First-principles data

Crystal & Symmetry & Theory & Result \\
\hline
tetragonal Pt3TiCa2Ge4 & No. 115 & DFT (r2SCAN) & 3d orbital population per Ti atom (occupied states) 2.9; mean energy of the filled titanium 3d states measured from the Fermi level -1.55 eV; 5d orbital population per Pt atom (occupied states) 9.0; mean energy of the filled platinum 5d states measured from the Fermi level -3.84 eV; 4s orbital population per Ge atom (occupied states) 1.5; mean energy of the filled germanium 4s states measured from the Fermi level -8.89 eV \\
NbMnAs & Pnma & DFT (r2SCAN) & 4p orbital population per As atom (occupied states) 3.7; mean energy of the filled arsenic 4p states measured from the Fermi level -5.20 eV \\
orthorhombic Al4Sr7Ge9 & No. 42 & DFT (r2SCAN) & 3p orbital population per Al atom (occupied states) 2.3; mean energy of the filled aluminum 3p states measured from the Fermi level -3.79 eV; 4s orbital population per Ge atom (occupied states) 1.5; mean energy of the filled germanium 4s states measured from the Fermi level -8.56 eV; 4p orbital population per Ge atom (occupied states) 3.4; mean energy of the filled germanium 4p states measured from the Fermi level -2.65 eV \\
orthorhombic ZnCu2MgSr2 & No. 72 & DFT (r2SCAN) & 3d orbital population per Cu atom (occupied states) 9.9; mean energy of the filled copper 3d states measured from the Fermi level -2.96 eV; 3d orbital population per Zn atom (occupied states) 10; mean energy of the filled zinc 3d states measured from the Fermi level -7.33 eV \\
monoclinic NiMn3Hf4 & No. 10 & DFT (r2SCAN) & 5d orbital population per Hf atom (occupied states) 3.2; mean energy of the filled hafnium 5d states measured from the Fermi level -2.13 eV; 3d orbital population per Mn atom (occupied states) 5.7; mean energy of the filled manganese 3d states measured from the Fermi level -2.47 eV; 3d orbital population per Ni atom (occupied states) 8.8; mean energy of the filled nickel 3d states measured from the Fermi level -2.50 eV \\
tetragonal RhCrAlO6 & No. 102 & DFT (r2SCAN) & 2p orbital population per O atom (occupied states) 4.9; mean energy of the filled oxygen 2p states measured from the Fermi level -3.71 eV \\
AuScSnS3 & Cmcm & DFT (r2SCAN) & 5d orbital population per Au atom (occupied states) 9.5; normalized first moment of the occupied Au 5d projected density of states about the VBM -4.27 eV; 3d orbital population per Sc atom (occupied states) 1.6; 5s orbital population per Sn atom (occupied states) 1.8; normalized first moment of the occupied Sn 5s projected density of states about the VBM -6.06 eV; 5p orbital population per Sn atom (occupied states) 1.8 \\
BaZnGa2 & R-3m & DFT (r2SCAN) & 4p orbital population per Ga atom (occupied states) 2.7; mean energy of the filled gallium 4p states measured from the Fermi level -2.47 eV \\
orthorhombic PtLaGe2 & No. 63 & DFT (r2SCAN) & 5d orbital population per La atom (occupied states) 2.1; mean energy of the filled lanthanum 5d states measured from the Fermi level -2.65 eV; 4f orbital population per La atom (occupied states) 0.2; mean energy of the filled lanthanum 4f states measured from the Fermi level -1.86 eV; 5d orbital population per Pt atom (occupied states) 8.9; mean energy of the filled platinum 5d states measured from the Fermi level -4.13 eV \\
trigonal In2Au2SrBa & No. 164 & DFT (r2SCAN) & 5p orbital population per Ba atom (occupied states) 6.0; mean energy of the filled barium 5p states measured from the Fermi level -13.97 eV; 5d orbital population per Au atom (occupied states) 9.7; mean energy of the filled gold 5d states measured from the Fermi level -4.50 eV; 5s orbital population per In atom (occupied states) 1.6; mean energy of the filled indium 5s states measured from the Fermi level -5.43 eV \\
triclinic C10H11Br2CuNO5S & No. 2 & r2SCAN+rVV10 & 4p orbital population per Br atom (occupied states) 5.0; normalized first moment of the occupied Br 4p projected density of states about the VBM -2.92 eV \\
monoclinic Pd4RhMo & No. 10 & DFT (r2SCAN) & 4d orbital population per Mo atom (occupied states) 5.0; mean energy of the filled molybdenum 4d states measured from the Fermi level -3.03 eV; 4d orbital population per Rh atom (occupied states) 8.2; mean energy of the filled rhodium 4d states measured from the Fermi level -2.83 eV; 4d orbital population per Pd atom (occupied states) 9.2; mean energy of the filled palladium 4d states measured from the Fermi level -3.04 eV \\
tetragonal InGeWO6 & No. 102 & r2SCAN+U & 5s orbital population per In atom (occupied states) 0.5; normalized first moment of the occupied In 5s projected density of states about the VBM -6.15 eV; 5p orbital population per In atom (occupied states) 0.7; normalized first moment of the occupied In 5p projected density of states about the VBM -4.69 eV; 4s orbital population per Ge atom (occupied states) 0.6; normalized first moment of the occupied Ge 4s projected density of states about the VBM -8.64 eV \\
tetragonal Mo4W5V & No. 123 & DFT (r2SCAN) & 3d orbital population per V atom (occupied states) 3.9; mean energy of the filled vanadium 3d states measured from the Fermi level -1.90 eV; 5d orbital population per W atom (occupied states) 4.9; mean energy of the filled tungsten 5d states measured from the Fermi level -2.93 eV; 4d orbital population per Mo atom (occupied states) 5.2; mean energy of the filled molybdenum 4d states measured from the Fermi level -3.04 eV \\
monoclinic BiInBa2O & No. 11 & r2SCAN+rVV10 & 5p orbital population per Ba atom (occupied states) 5.9; normalized first moment of the occupied Ba 5p projected density of states about the VBM -13.74 eV; 5s orbital population per In atom (occupied states) 1.4; normalized first moment of the occupied In 5s projected density of states about the VBM -4.86 eV; 5p orbital population per In atom (occupied states) 1.7; normalized first moment of the occupied In 5p projected density of states about the VBM -2.27 eV \\
tetragonal Sn2In2Sr & No. 139 & DFT (r2SCAN) & 5p orbital population per Sn atom (occupied states) 2.8; mean energy of the filled tin 5p states measured from the Fermi level -2.70 eV \\